Calculated properties

SrCa3Mg4 (P4/mmm) by DFT (PBEsol) → volume of the conventional unit cell 251.9 Å³, number of formula units Z 1
YLaO<sub>3</sub> (C2/m) by r2SCAN meta-GGA → volume of the conventional unit cell (20 atoms) 301.6 Å³
KRbCs<sub>2</sub>Br<sub>4</sub> (R-3m) by r2SCAN+rVV10 → volume of the conventional unit cell (hexagonal axes, 24 atoms) 1009 Å³
Al<sub>5</sub>GaP<sub>4</sub>As<sub>2</sub> (Cm) by DFT-LDA → volume of the conventional unit cell 497.2 Å³, number of atoms in the cell 24, volume per atom 20.72 Å³
BaCa3Pt6Cu2 (R3m) by DFT (PBEsol) → volume of the conventional unit cell (hexagonal axes) 658.7 Å³, number of atoms in the cell 36
MgCu2Au6 (C2/m) by r2SCAN meta-GGA → volume of the conventional unit cell (Z = 2) 291.1 Å³
YPaO4 (C2/m) by r2SCAN meta-GGA → volume of the conventional unit cell 931.0 Å³, number of formula units Z 12
D03 GaFe<sub>3</sub> by r2SCAN+D3 → volume of the conventional unit cell (Z = 4) 191.7 Å³
Ta<sub>5</sub>PbGe<sub>6</sub> (Cmmm) by PET-OMat-S (machine-learned potential) → volume of the conventional unit cell 461.7 Å³, number of formula units Z 2, volume per atom 19.24 Å³
CuAuLi<sub>2</sub>Te<sub>2</sub> (P-6m2) by r2SCAN meta-GGA → volume of the conventional unit cell (Z = 1) 134.3 Å³
CuRh (I4<sub>1</sub>/amd) by r2SCAN meta-GGA → volume of the conventional unit cell (Z = 4) 101.9 Å³
lawrencite (FeCl<sub>2</sub>) (R-3m) by BEEF-vdW → volume of the conventional unit cell (hexagonal axes) 206.5 Å³, number of formula units Z 3
Pd<sub>8</sub>TeS (P-4) by r2SCAN meta-GGA → volume of the conventional unit cell 160.3 Å³, number of atoms in the cell 10
LaAc<sub>3</sub>O<sub>9</sub> (R3c) by HSE06 hybrid DFT → volume of the conventional unit cell (hexagonal axes) 1197 Å³, number of atoms in the cell 78
Cr<sub>2</sub>TaAl<sub>5</sub>Ti (Cm) by PET-OMat-S (machine-learned potential) → volume of the conventional unit cell (18 atoms) 267.9 Å³
rock-salt NaH by PET-OMat-S (machine-learned potential) → volume of the conventional unit cell 112.8 Å³, number of atoms in the cell 8
BaMn2P2 (I4/mmm) by PBE+D3 → volume of the conventional unit cell (10 atoms) 178.7 Å³, volume per atom 17.87 Å³
LiMnTiBr6 (P-1) by r2SCAN+U+rVV10 → volume of the conventional unit cell 472.0 Å³, number of atoms in the cell 18, volume per atom 26.22 Å³
ScAsO<sub>3</sub> (R3m) by MACE-MPA-0+D3(BJ) (machine-learned potential) → volume of the conventional unit cell (hexagonal axes) 221.0 Å³, number of atoms in the cell 15
InGe2 (I4/mmm) by HSE06 hybrid DFT (remark: doubtful: it relaxed to a cell whose proportions differ from the given one's by over 8%) → volume of the conventional unit cell (Z = 2) 128.1 Å³
NbTa<sub>2</sub>CN<sub>2</sub> (Pm) by PET-OMAD-S (machine-learned potential) → volume of the conventional unit cell (Z = 1) 68.96 Å³
K2Nb2WO9 (P21/m) by r2SCAN meta-GGA → volume of the conventional unit cell 363.4 Å³, number of formula units Z 2
SnMgTl<sub>2</sub>Te<sub>4</sub> (C2/c) by r2SCAN+rVV10 → volume of the conventional unit cell 2348 Å³, number of atoms in the cell 64, volume per atom 36.69 Å³
NaSbSe<sub>2</sub> (Pmmn) by MACE-MPA-0 (machine-learned potential) → volume of the conventional unit cell 210.6 Å³, number of formula units Z 2
VMoB<sub>2</sub> (I4<sub>1</sub>md) by MACE-MPA-0 (machine-learned potential) → volume of the conventional unit cell (Z = 4) 155.3 Å³
Zn<sub>5</sub>LaP (P4/mmm) by DFT (PBEsol) → volume of the conventional unit cell 135.4 Å³, number of formula units Z 1
NaIF<sub>6</sub> (R-3) by DFT (PBEsol) → volume of the conventional unit cell (hexagonal axes, 24 atoms) 353.9 Å³
TaTiHf<sub>2</sub>O<sub>8</sub> (C2/m) by PET-OMat-S (machine-learned potential) → volume of the conventional unit cell (24 atoms) 291.1 Å³
MnLiNa<sub>2</sub>H<sub>6</sub> (P-3m1) by DFT-LDA → volume of the conventional unit cell (Z = 1) 104.8 Å³
WTi<sub>35</sub> (P-6m2) by r2SCAN meta-GGA → volume of the conventional unit cell 620.6 Å³, number of formula units Z 1
AlFeNSb (P3m1) by DFT (PBE) → volume of the conventional unit cell 64.09 Å³, number of formula units Z 1, volume per atom 16.02 Å³
TaPd2Au (Pmmm) by r2SCAN meta-GGA → volume of the conventional unit cell 64.00 Å³, number of formula units Z 1, volume per atom 16.00 Å³